Calculated properties

1. anti-Ruddlesden-Popper OSb2Sr4 (space group I4/mmm): MACE-MPA-0+D3(BJ) (machine-learned potential) unit-cell volume 416.9 Å³, number of formula units Z 2, volume per atom 29.78 Å³
2. Al4As3Sb (space group P-43m): DFT-PBEsol conventional cell volume 195.4 Å³, number of formula units Z 1
3. AuBiLaSb (space group Pmm2): DFT-PBEsol cell volume V (Z = 2) 208.8 Å³
4. LiAgInCl3 (space group Imm2): DFT-r2SCAN unit cell volume (12 atoms) 289.2 Å³
5. MgNiO2 (space group R-3m): DFT-r2SCAN unit cell volume (hexagonal axes) 109.9 Å³, number of formula units Z 3
6. Hg3Mg2Se5 (space group R3m): optPBE-vdW volume of the unit cell (hexagonal axes, 30 atoms) 885.8 Å³
7. OsBr2F2 (space group Cmmm): r2SCAN+rVV10 volume of the conventional unit cell 196.2 Å³, number of formula units Z 2, volume per atom 19.62 Å³
8. Ag4NiRh (space group I422): PET-OMat-S (machine-learned potential) unit cell volume 202.2 Å³, number of formula units Z 2
9. AlCsSe2 (space group C2/c): DFT-r2SCAN unit cell volume 557.0 Å³, number of formula units Z 4
10. Al3As5B2 (space group R3m): DFT (LDA) unit cell volume (hexagonal axes) 563.9 Å³, number of formula units Z 3
11. GaLi2Rh (space group P4/mmm): AM05 conventional cell volume 53.43 Å³, number of formula units Z 1
12. Y4PTe2S (space group P2/m): r2SCAN+rVV10 volume of the conventional unit cell (8 atoms) 201.8 Å³
13. CaS2Sn (space group Pm): r2SCAN+rVV10 volume of the unit cell 94.72 Å³, number of atoms in the cell 4
14. Ge6Hf4Ni3Pt3Zr2 (space group Pmm2): PET-OMat-S (machine-learned potential) unit cell volume (18 atoms) 329.1 Å³
15. Be2MgS5Zn2 (space group R3m): PET-OMAD-S (machine-learned potential) volume of the conventional unit cell (hexagonal axes, 30 atoms) 533.3 Å³
16. AuCuF6 (space group P21/c): PET-MAD-S 1.6 (machine-learned potential) unit-cell volume 223.1 Å³, number of formula units Z 2, volume per atom 13.95 Å³
17. gallium(III) nitride (space group P-6m2): r2SCAN+rVV10 conventional cell volume (4 atoms) 52.56 Å³, volume per atom 13.14 Å³
18. Li8Sn (space group R-3): DFT-r2SCAN cell volume V (hexagonal axes) 505.4 Å³, number of atoms in the cell 27
19. Al2In3P2Sb3 (space group Imm2): PET-OMat-S (machine-learned potential) cell volume V 594.5 Å³, number of formula units Z 2
20. Ir11La4 (space group P-3m1): r2SCAN+rVV10 unit cell volume 552.9 Å³, number of atoms in the cell 30, volume per atom 18.43 Å³
21. AgGa2PtSr (space group P4/nmm): DFT-r2SCAN volume of the conventional unit cell 207.5 Å³, number of atoms in the cell 10
22. Mg2Zn3 (space group R-3m): DFT-r2SCAN unit cell volume (hexagonal axes) 261.9 Å³, number of formula units Z 3, volume per atom 17.46 Å³
23. PdZrAs2 (space group P4/nmm): DFT-r2SCAN unit cell volume (8 atoms) 141.1 Å³
24. Al5AsN4 (space group I-4): DFT-PBE volume of the conventional unit cell (Z = 2) 250.1 Å³, volume per atom 12.51 Å³